{"compound": "Li3BiO4", "space_group": "#13", "method": "r2SCAN+rVV10", "net moment [μB/formula unit]": 0.00}
{"compound": "K2PH2", "space_group": "#44", "method": "GGA-PBEsol", "net moment [μB/formula unit]": 0.00}
{"compound": "VIrGa", "space_group": "Cmcm", "method": "r²SCAN", "net moment [μB/formula unit]": 0.00}
{"compound": "SrCaInN", "space_group": "#63", "method": "r²SCAN", "net moment [μB/formula unit]": 0.00}
{"compound": "InGa3S5", "space_group": "#4", "method": "r2SCAN+rVV10", "net moment [μB/formula unit]": 0.00}
{"compound": "LiNdSe2", "space_group": "R-3m", "method": "HSE", "remark": "other calculations of this phase find no net moment", "net moment [μB/formula unit]": 3.0}
{"compound": "Cd2SiAs2Br2", "space_group": "#115", "method": "r2SCAN+rVV10", "net moment [μB/formula unit]": 0.00}
{"compound": "CsHoTe2", "space_group": "#122", "method": "GGA-PBE", "remark": "4f moments left out", "net moment [μB/formula unit]": 0.00}
{"compound": "Mn4N", "space_group": "Pm-3m", "method": "LDA", "net moment [μB/formula unit]": 1.61}
{"compound": "Ni(SO4)2", "space_group": "#146", "method": "r2SCAN+U", "net moment [μB/formula unit]": 2.67}
{"compound": "KLaIrH5", "space_group": "#129", "method": "r²SCAN", "net moment [μB/formula unit]": 0.00}
{"compound": "AuIn5Se8", "space_group": "#111", "method": "r2SCAN+rVV10", "net moment [μB/formula unit]": 0.00}